First-principles data

compound & theory & remark & phonon entropy at 300 K [k_B per atom] & zero-point energy (ZPE) [meV/atom] \\
\hline
melt-quenched amorphous 53.6Ta2O5·20Nb2O5·18.2ZrO2·8.2Ga2O3 & r2SCAN+rVV10 & a learned potential made the glass & 2.42 & 71.4 \\